When cubic KBa₂O₆I (Fm-3m, #225) is calculated with DFT-HSE06, the unit-cell volume is 643.8 Å³ and the number of atoms in the cell is 40.
We ran r2SCAN+rVV10 on tetragonal Sc₅Pd₄Zn (P4/mmm, #123) and found that its unit-cell volume (Z = 1) is 177.7 Å³.